Simulation summary

Task: estimate the DFT (r2SCAN) result for BaAg4Ge2 (Cmmm).
Answer: magnitude of the Ge quadrupole coupling constant 42.9 MHz and max. NQR freq. (Ge) 7.15 MHz

Task: estimate the DFT (r2SCAN) result for tetragonal SrGaAl3 (I4mm).
Answer: magnitude of the Ga quadrupole coupling constant 3.44 MHz and max. NQR freq. (Ga) 1.72 MHz

Q: What does DFT (r2SCAN) give for tetragonal CoNi2Ga4 (I4/mmm)?
A: The magnitude of the Ni quadrupole coupling constant is 3.01 MHz, the max. NQR freq. (Ni) is 1.69 MHz, the principal component of the electric field gradient at the gallium site is 8.37 ×10²¹ V/m², the gallium electric field gradient (EFG) asymmetry parameter is 0.26, the magnitude of the Ga quadrupole coupling constant is 34.6 MHz and the max. NQR freq. (Ga) is 17.5 MHz.

Q: What does DFT (r2SCAN) give for tetragonal TaMnRu2 (P4/mmm)?
A: The magnitude of the Mn quadrupole coupling constant is 9.38 MHz, the max. NQR freq. (Mn) is 2.81 MHz, the principal component of the electric field gradient at the ruthenium site is -4.85 ×10²¹ V/m², the ruthenium electric field gradient (EFG) asymmetry parameter is 0.10, the magnitude of the Ru quadrupole coupling constant is 53.9 MHz and the max. NQR freq. (Ru) is 16.1 MHz.

Q: What does DFT (r2SCAN) give for monoclinic K(HF)2(AsF6) (C2/m)?
A: The magnitude of the As quadrupole coupling constant is 12.7 MHz, the max. NQR freq. (As) is 7.03 MHz, the principal component of the electric field gradient at the hydrogen site is 3.76 ×10²¹ V/m², the hydrogen electric field gradient (EFG) asymmetry parameter is 0.00, the magnitude of the H quadrupole coupling constant is 0.260 MHz and the max. NQR freq. (H) is 0.195 MHz.

Q: What does DFT (r2SCAN) give for tetragonal Hf2OsH2 (I4/mmm)?
A: The magnitude of the H quadrupole coupling constant is 0.0097 MHz and the max. NQR freq. (H) is 0.0073 MHz.

Q: What does r2SCAN+rVV10 give for TaSbF10 (P-1)?
A: The magnitude of the Sb quadrupole coupling constant is 139 MHz and the max. NQR freq. (Sb) is 38.3 MHz.

Q: What does DFT (r2SCAN) give for monoclinic Sr2Ru2P2N (C2/m)?
A: The magnitude of the Ru quadrupole coupling constant is 19.4 MHz, the max. NQR freq. (Ru) is 5.28 MHz, the principal component of the electric field gradient at the phosphorus site is -2.82 ×10²¹ V/m², the phosphorus electric field gradient (EFG) asymmetry parameter is 0.55, the principal component of the electric field gradient at the nitrogen site is 1.34 ×10²¹ V/m² and the nitrogen electric field gradient (EFG) asymmetry parameter is 0.77.

Q: What does DFT (r2SCAN) give for rhombohedral Na4Bi3InS8 (R-3m)?
A: The magnitude of the In quadrupole coupling constant is 12.9 MHz and the max. NQR freq. (In) is 2.15 MHz.

Q: What does DFT (r2SCAN) give for tetragonal Mg4Cu (I4/m)?
A: The magnitude of the Cu quadrupole coupling constant is 3.57 MHz and the max. NQR freq. (Cu) is 1.79 MHz.

Task: estimate the DFT (r2SCAN) result for monoclinic Na3Mg2SbSe6 (C2/m).
Answer: magnitude of the Sb quadrupole coupling constant 10.1 MHz and max. NQR freq. (Sb) 2.94 MHz

Q: What does DFT (r2SCAN) give for tetragonal GdBi2O4Cl (P4/mmm)?
A: The magnitude of the Bi quadrupole coupling constant is 245 MHz, the max. NQR freq. (Bi) is 40.8 MHz, the principal component of the electric field gradient at the oxygen site is 6.80 ×10²¹ V/m², the oxygen electric field gradient (EFG) asymmetry parameter is 0.93, the magnitude of the O quadrupole coupling constant is 4.21 MHz and the max. NQR freq. (O) is 1.13 MHz.